Nb0.982O0.018 (oxygen dissolved in Nb wire) | measured | Sommerfeld coefficient 6.86 mJ/(mol K²)